| Compound | Space group | Case | Theory | Result |
|---|---|---|---|---|
| Nb5Mo | P4/mmm | - | PET-OMat-S (machine-learned potential) | shear modulus (Hill average) 15.86 GPa; Young's modulus (Hill average) 46.22 GPa; elastic constant C11 256.0 GPa; elastic constant C12 147.5 GPa; elastic constant C13 144.1 GPa; elastic constant C33 246.7 GPa |
| orthorhombic SiSe2 | Ibam | F on Se's site | HSE06 | transition level above valence band (+1/0) 1.29 eV; transition level below conduction band (+1/0) 1.41 eV; transition level above valence band (0/-1) 1.88 eV; transition level below conduction band (0/-1) 0.82 eV |
| Ca2AgCd3As4 | Pm | - | r2SCAN | net magnetic moment 0.00 μB per atom |
| Ba5Se4Br | Immm | - | r2SCAN+rVV10 | plasma frequency 2.58 eV; rms Fermi velocity 5.98 ×10⁵ m/s; resistivity times mean free path 44.9 ×10⁻¹⁶ Ω m²; lowest plasma frequency 2.45 eV; highest plasma frequency 2.66 eV; resistivity times mean free path along best axis 41.2 ×10⁻¹⁶ Ω m² |
| GdMnRuGe2 | I-4m2 | - | mBEEF | computed band gap 0.00 eV |
| LaSe2 | P2_1/c | - | r2SCAN | lattice thermal conductivity along a at 300 K by the Boltzmann equation in r2SCAN 2.27 W/(m K); lattice thermal conductivity along b at 300 K by the Boltzmann equation in r2SCAN 2.32 W/(m K); lattice thermal conductivity along c at 300 K by the Boltzmann equation in r2SCAN 2.03 W/(m K); free path beyond which half of the heat is carried at 300 K by the Boltzmann equation in r2SCAN 14.3 nm; mean lattice thermal conductivity with one isotope of each element at 300 K by the Boltzmann equation in r2SCAN 2.24 W/(m K); share of the heat-carrying phonons' scattering that is by four-phonon collisions at 300 K by the Boltzmann equation in r2SCAN 7.5 % |
| LaFe2PN | Cmcm | (100) slab, 3.7 Å film | AM05 | work function 3.00 eV |
| Rb2InSb2 | C2/m | - | r2SCAN+rVV10 | absorption of a small sphere in water (400 to 700 nm) 11 μm²/μm³; absorption of a small sphere in water (700 to 1350 nm) 3.1 μm²/μm³ |